Task: estimate the DFT-r2SCAN result for Co1 Fe1 Mn2 [No. 123].
Answer: volume of the unit cell (4 atoms) 49.20 Å³

Q: What does r2SCAN+U give for Cs2 O12 Re3 U1 [No. 166]?
A: The cell volume (hexagonal axes) is 855.4 Å³ and the number of formula units Z is 3.

Task: estimate the DFT-r2SCAN result for K2 Pt1 Te2 [No. 71].
Answer: unit-cell volume (Z = 2) 326.9 Å³

Task: estimate the DFT-r2SCAN result for ordered LaAl0.5Ga0.5O3 [No. 148].
Answer: unit cell volume (hexagonal axes, 30 atoms) 340.3 Å³

Q: What does MACE-MPA-0 (machine-learned potential) give for FeSi2 [P6/mmm]?
A: The conventional cell volume is 39.22 Å³, the number of atoms in the cell is 3 and the volume per atom is 13.07 Å³.

Q: What does DFT-PBEsol give for Hf1 N2 Pr2 S2 [No. 139]?
A: The volume of the unit cell (14 atoms) is 245.2 Å³.

Q: What does PET-OMat-S (machine-learned potential) give for Ag1 Co2 Cu4 [No. 12]?
A: The unit cell volume is 174.7 Å³ and the number of atoms in the cell is 14.

Q: What does r2SCAN0 give for Cl1 Mo1 Na3 O4 [No. 129]?
A: The volume of the unit cell (Z = 2) is 290.9 Å³ and the volume per atom is 16.16 Å³.

Q: What does DFT-r2SCAN give for Al2 Cu1 Rh3 [No. 123]?
A: The unit cell volume (6 atoms) is 78.18 Å³ and the volume per atom is 13.03 Å³.

Q: What does r2SCAN+rVV10 give for Ge4 Se1 [No. 63]?
A: The unit-cell volume (20 atoms) is 473.4 Å³.

Q: What does revPBE+D3(BJ) give for ordered Mg0.2Zn0.8O [No. 160]?
A: The cell volume (hexagonal axes, 30 atoms) is 364.4 Å³ and the volume per atom is 12.15 Å³.

Q: What does DFT-PBEsol give for S1 Se5 Sn5 [No. 12]?
A: The cell volume V is 575.8 Å³ and the number of formula units Z is 2.

Task: estimate the r2SCAN+rVV10 result for Br1 F1 Ge1 [No. 62].
Answer: unit cell volume (Z = 4) 282.2 Å³ and volume per atom 23.52 Å³

Q: What does PET-OMat-S (machine-learned potential) give for ZrNiCuAl [F-43m]?
A: The volume of the unit cell (Z = 4) is 234.5 Å³.

Q: What does DFT-HSE06 give for O12 U1 Y6 [No. 148]?
A: The cell volume V (hexagonal axes, 57 atoms) is 797.4 Å³.

Q: What does DFT-PBEsol give for zinc-blende BeSe [F-43m]?
A: The unit cell volume is 135.2 Å³ and the number of atoms in the cell is 8.

Q: What does DFT-HSE06 give for Ca2 La1 S3 [No. 164]?
A: The conventional cell volume is 142.7 Å³ and the number of atoms in the cell is 6.

Q: What does DFT-PBEsol give for Ag2 S1 Si1 Te2 [No. 36]?
A: The unit cell volume (Z = 4) is 621.2 Å³.

Task: estimate the PBE+D3(BJ) result for 3R-MoS2 [R3m].
Answer: volume of the unit cell (hexagonal axes, 9 atoms) 154.9 Å³

Task: estimate the DFT-r2SCAN result for Al2 Zn1 Zr3 [No. 123].
Answer: unit cell volume (Z = 1) 113.5 Å³

Q: What does rev-vdW-DF2 give for hcp Zn?
A: The cell volume is 29.59 Å³ and the number of atoms in the cell is 2.

Task: estimate the DFT-r2SCAN result for TiAl3N4 [Pm-3m].
Answer: unit cell volume (8 atoms) 69.32 Å³

Q: What does r2SCAN+rVV10 give for In4SeS3 [Cc]?
A: The unit cell volume is 1599 Å³, the number of formula units Z is 8 and the volume per atom is 24.98 Å³.

Task: estimate the GFN1-xTB (tight binding) result for As3 In4 Sb1 [No. 160].
Answer: unit cell volume (hexagonal axes) 712.9 Å³ and number of formula units Z 3